Computed values

We ran DFT (r2SCAN) on ReGa3 (space group P42/mnm) and found that its volume of the conventional unit cell (16 atoms) is 294.2 Å³. When anatase titanium dioxide is calculated with DFT-PBEsol, the volume of the conventional unit cell is 136.2 Å³ and the number of atoms in the cell is 12. We ran DFT-PBEsol on monoclinic KAgO2 (space group C2/c) and found that its volume of the conventional unit cell is 312.8 Å³ and its number of formula units Z is 4. We ran DFT (r2SCAN) on tetragonal MgNiGa5 (space group P4/mmm) and found that its volume of the conventional unit cell (7 atoms) is 113.7 Å³. When Co2Pt3Cu (space group P4/mmm) is calculated with PET-OMat-S (machine-learned potential), the volume of the conventional unit cell is 81.56 Å³ and the number of formula units Z is 1. We ran r²SCAN+U on pyrochlore Dy2V2O7 and found that its volume of the conventional unit cell is 997.9 Å³, its number of atoms in the cell is 88 and its volume per atom is 11.34 Å³. When orthorhombic Nb9Cu (space group Cmmm) is calculated with GAM, the volume of the conventional unit cell is 355.8 Å³, the number of atoms in the cell is 20 and the volume per atom is 17.79 Å³. When trigonal VSnS2Se2 (space group P3m1) is calculated with PBE+D3(BJ), the volume of the conventional unit cell (6 atoms) is 126.5 Å³ and the volume per atom is 21.08 Å³. When Y2Be2SiO7 (space group P-421m) is calculated with DFT (LDA), the volume of the conventional unit cell is 242.9 Å³ and the number of formula units Z is 2. We ran r²SCAN+rVV10 on trigonal PbZrCl2 (space group P-3m1) and found that its volume of the conventional unit cell is 196.3 Å³ and its number of formula units Z is 2. When orthorhombic Ca2Pd3Bi5 (space group Cmc2_1) is calculated with r²SCAN+rVV10, the volume of the conventional unit cell is 993.6 Å³ and the number of atoms in the cell is 40. We ran DFT-PBE on HfVO4 (space group I-4m2) and found that its volume of the conventional unit cell (12 atoms) is 151.1 Å³. We ran rev-vdW-DF2 on monoclinic MnRuBr6 (space group C2/m) and found that its volume of the conventional unit cell is 418.5 Å³, its number of atoms in the cell is 16 and its volume per atom is 26.16 Å³. We ran PET-OMAD-S+D3(BJ) (machine-learned potential) on monoclinic Pb4HfZr3S12 (space group Pm) and found that its volume of the conventional unit cell is 427.5 Å³ and its number of formula units Z is 1. We ran DFT-PBE on zinc selenide and found that its volume of the conventional unit cell is 188.3 Å³ and its number of atoms in the cell is 8. When tetragonal Ge5C (space group I-4m2) is calculated with DFT-PBEsol, the volume of the conventional unit cell is 226.8 Å³ and the number of atoms in the cell is 12. We ran DFT-PBEsol on tetragonal FeNi6 (space group I4/mmm) and found that its volume of the conventional unit cell (Z = 2) is 146.8 Å³. We ran hybrid DFT (HSE06) on MoRh4 (space group I4/mmm) and found that its volume of the conventional unit cell is 138.5 Å³, its number of formula units Z is 2 and its volume per atom is 13.85 Å³. When rhombohedral MoMn3Te8 (space group R-3m) is calculated with rev-vdW-DF2, the volume of the conventional unit cell (hexagonal axes, 36 atoms) is 922.0 Å³. When hexagonal CaInAl (space group P-62m) is calculated with PET-OMat-S (machine-learned potential), the volume of the conventional unit cell is 227.3 Å³, the number of atoms in the cell is 9 and the volume per atom is 25.26 Å³. We ran DFT (r2SCAN) on cubic Zr3TaC4 (space group Pm-3m) and found that its volume of the conventional unit cell is 99.92 Å³, its number of atoms in the cell is 8 and its volume per atom is 12.49 Å³. When cubic Cd3ZnTe4 (space group P-43m) is calculated with rev-vdW-DF2, the volume of the conventional unit cell is 274.4 Å³ and the number of formula units Z is 1. We ran hybrid DFT (HSE06) on trigonal CaScCo2Pb2 (space group P-3m1) and found that its volume of the conventional unit cell is 125.0 Å³ and its number of formula units Z is 1. We ran DFT (r2SCAN) on orthorhombic Sc4C2Se (space group Cmcm) and found that its volume of the conventional unit cell (28 atoms) is 451.4 Å³. When monoclinic HfTi2Ni3PdAs4 (space group Pm) is calculated with DFT (r2SCAN), the volume of the conventional unit cell (Z = 1) is 170.9 Å³. When cubic Sr16Ge15VO48 (space group Fm-3m) is calculated with r²SCANh, the volume of the conventional unit cell (Z = 4) is 3494 Å³ and the volume per atom is 10.92 Å³. We ran hybrid DFT (HSE06) on MnBr2 (space group P-3m1) and found that its volume of the conventional unit cell is 94.08 Å³, its number of formula units Z is 1 and its volume per atom is 31.36 Å³. We ran SevenNet-l3i5 (machine-learned potential) on rhombohedral Pb5SSe3Te (space group R3m) and found that its volume of the conventional unit cell (hexagonal axes) is 914.2 Å³, its number of atoms in the cell is 30 and its volume per atom is 30.47 Å³. We ran PET-MAD-S 1.6 (machine-learned potential) on rhombohedral In7PAs4Sb2 (space group R3m) and found that its volume of the conventional unit cell (hexagonal axes, 42 atoms) is 1250 Å³ and its volume per atom is 29.76 Å³. We ran rev-vdW-DF2 on B2NSb (space group P-6m2) and found that its volume of the conventional unit cell is 62.85 Å³ and its number of formula units Z is 1. We ran DFT-PBE on monoclinic Cu2ScAlO4 (space group C2/m) and found that its volume of the conventional unit cell is 187.3 Å³ and its number of atoms in the cell is 16. When KNiCrF6 (space group F-43m) is calculated with DFT (r2SCAN), the volume of the conventional unit cell is 478.8 Å³ and the number of atoms in the cell is 36.